Compound; Symmetry; Theory; net magnetic moment μ [μB/atom]
Zr3Hg; Pm-3n; DFT-r2SCAN; 0.0
CoFO3V; Pc; r2SCAN+U; 0.0
sodium bismuth telluride NaBi2Te4; R-3m; DFT-r2SCAN; 0.0
CdTeO4 (cadmium tellurate); I4_1md; r2SCAN+rVV10; 0.0
BaO6PbSeSi; Cm; DFT-r2SCAN; 0.0
CuS (copper monosulfide); P4_2/mmc; r2SCAN+rVV10; 0.0
spinel Al2HgSe4; -; DFT-HSE06; 0.0
CuPS4Tl2; C222; rev-vdW-DF2; 0.0
yttrium hafnium tantalum nitride Y2HfTaN5; Cm; DFT-PBEsol; 0.0
potassium sodium lead oxide KNaPb2O3; C2; DFT-r2SCAN; 0.0
KCuHfS3; Cmcm; DFT-r2SCAN; 0.0
TiPd2Pt intermetallic; I4/mmm; DFT-r2SCAN; 0.0
lithium calcium lead oxide Li6CaPb2O6; R-3; DFT-r2SCAN; 0.0
beryllium rhodium oxide BeRh2O4; Fd-3m; DFT-r2SCAN; 0.0
lithium hafnium selenide Li2HfSe3; C2/m; DFT-r2SCAN; 0.0
Mg3Ag4Sn intermetallic; Im-3m; DFT-PBE; 0.0